Calculated properties

PbMgMn2Cl8 (lead magnesium manganese chloride) [No. 10] / r2SCAN+U+rVV10 / cell volume per atom 24.1 Å³ per atom